Computed values

Calculations on Pb5SeTe4 (space group I4/mmm, #139) with PBEsol yield a cell volume V of 649.0 Å³, a number of formula units Z of 2 and a volume per atom of 32.45 Å³.